{"compound": "Ca3Ag2Zn", "space_group": "Cmmm", "method": "r2SCAN", "interband contribution to ε2 at 3 eV": 5.2, "interband contribution to ε2 at 5 eV": 3.2}
{"compound": "Li9Ge4", "space_group": "Cmcm", "method": "r2SCAN", "interband contribution to ε2 at 0.5 eV": 29, "interband contribution to ε2 at 0.75 eV": 28, "interband contribution to ε2 at 1 eV": 14, "interband contribution to ε2 at 1.25 eV": 8.9, "interband contribution to ε2 at 1.5 eV": 11, "interband contribution to ε2 at 2 eV": 7.4}
{"compound": "LiNb8O10", "space_group": "I41/amd", "method": "r2SCAN", "interband contribution to ε2 at 0.5 eV": 23, "interband contribution to ε2 at 0.75 eV": 25, "interband contribution to ε2 at 1 eV": 10, "interband contribution to ε2 at 1.25 eV": 6.4, "interband contribution to ε2 at 1.5 eV": 5.2, "interband contribution to ε2 at 2 eV": 5.0}
{"compound": "Y3Mg7Ir4", "space_group": "C2/m", "method": "r2SCAN", "interband contribution to ε2 at 0.5 eV": 74, "interband contribution to ε2 at 0.75 eV": 58, "interband contribution to ε2 at 1 eV": 40, "interband contribution to ε2 at 1.25 eV": 32, "interband contribution to ε2 at 1.5 eV": 27, "interband contribution to ε2 at 2 eV": 21}
{"compound": "BaAu2In2", "space_group": "C2/m", "method": "r2SCAN", "interband contribution to ε2 at 3 eV": 7.6, "interband contribution to ε2 at 5 eV": 5.3}
{"compound": "Ba2Ag3Ge", "space_group": "Pmm2, No. 25", "method": "r2SCAN", "interband contribution to ε2 at 0.5 eV": 26, "interband contribution to ε2 at 0.75 eV": 22, "interband contribution to ε2 at 1 eV": 26, "interband contribution to ε2 at 1.25 eV": 19, "interband contribution to ε2 at 1.5 eV": 20, "interband contribution to ε2 at 2 eV": 13}
{"compound": "Mg5RhCu4", "space_group": "P4/mmm", "method": "r2SCAN", "interband contribution to ε2 at 0.5 eV": 122, "interband contribution to ε2 at 0.75 eV": 52, "interband contribution to ε2 at 1 eV": 35, "interband contribution to ε2 at 1.25 eV": 24, "interband contribution to ε2 at 1.5 eV": 19, "interband contribution to ε2 at 2 eV": 13}
{"compound": "YNi2Ge2", "space_group": "P4/nmm", "method": "r2SCAN", "interband contribution to ε2 at 3 eV": 8.9, "interband contribution to ε2 at 5 eV": 9.9}
{"compound": "Y3Os8B6", "space_group": "Fmmm, No. 69", "method": "r2SCAN", "interband contribution to ε2 at 0.5 eV": 88, "interband contribution to ε2 at 0.75 eV": 57, "interband contribution to ε2 at 1 eV": 46, "interband contribution to ε2 at 1.25 eV": 34, "interband contribution to ε2 at 1.5 eV": 25, "interband contribution to ε2 at 2 eV": 18}
{"compound": "La2Cu4Zn3In", "space_group": "P-4m2, No. 115", "method": "r2SCAN", "interband contribution to ε2 at 0.5 eV": 97, "interband contribution to ε2 at 0.75 eV": 59, "interband contribution to ε2 at 1 eV": 46, "interband contribution to ε2 at 1.25 eV": 34, "interband contribution to ε2 at 1.5 eV": 20, "interband contribution to ε2 at 2 eV": 14}
{"compound": "Sr2MgIn3", "space_group": "Fmmm", "method": "r2SCAN", "interband contribution to ε2 at 3 eV": 9.6, "interband contribution to ε2 at 5 eV": 3.5}
{"compound": "Sr3Pt4Ge4", "space_group": "Immm, No. 71", "method": "r2SCAN", "interband contribution to ε2 at 0.5 eV": 57, "interband contribution to ε2 at 0.75 eV": 44, "interband contribution to ε2 at 1 eV": 24, "interband contribution to ε2 at 1.25 eV": 24, "interband contribution to ε2 at 1.5 eV": 21, "interband contribution to ε2 at 2 eV": 9.4}
{"compound": "AgAl", "space_group": "Pmmn, No. 59", "method": "r2SCAN", "interband contribution to ε2 at 0.5 eV": 41, "interband contribution to ε2 at 0.75 eV": 38, "interband contribution to ε2 at 1 eV": 41, "interband contribution to ε2 at 1.25 eV": 59, "interband contribution to ε2 at 1.5 eV": 41, "interband contribution to ε2 at 2 eV": 27}
{"compound": "LaCuAgSi2", "space_group": "I-4m2, No. 119", "method": "r2SCAN", "interband contribution to ε2 at 0.5 eV": 4.7, "interband contribution to ε2 at 0.75 eV": 23, "interband contribution to ε2 at 1 eV": 26, "interband contribution to ε2 at 1.25 eV": 22, "interband contribution to ε2 at 1.5 eV": 16, "interband contribution to ε2 at 2 eV": 15}
{"compound": "TiNbAl", "space_group": "Pnma, No. 62", "method": "r2SCAN", "interband contribution to ε2 at 0.5 eV": 58, "interband contribution to ε2 at 0.75 eV": 51, "interband contribution to ε2 at 1 eV": 42, "interband contribution to ε2 at 1.25 eV": 36, "interband contribution to ε2 at 1.5 eV": 30, "interband contribution to ε2 at 2 eV": 27}
{"compound": "Pu3GeC", "space_group": "P63/mmc, No. 194", "method": "r2SCAN", "interband contribution to ε2 at 0.5 eV": 19, "interband contribution to ε2 at 0.75 eV": 22, "interband contribution to ε2 at 1 eV": 27, "interband contribution to ε2 at 1.25 eV": 25, "interband contribution to ε2 at 1.5 eV": 24, "interband contribution to ε2 at 2 eV": 18}